Crystal & Symmetry & Theory & ΔEf [eV per atom] \\
\hline
monoclinic TaLi₄NaO₅ & C2/m & r2SCAN & -2.4 \\
trigonal Sn₆Ti₁₀Sb & P3̄1m & r2SCAN & -0.4 \\
monoclinic AuCu₈Ni₂ & C2/m & r2SCAN & 0.0 \\
triclinic AgY₃O₆ & P1̄ & r2SCAN & -3.0 \\